trigonal MnFeCo4 (No. 156)
functional: r2SCAN
net moment per formula unit: 13.81 μB

monoclinic K3Cr2P3S12 (No. 14)
functional: AM05
remark: it relaxed far from the starting structure; in its own antiferromagnetic order
total magnetic moment: 0.00 μB per formula unit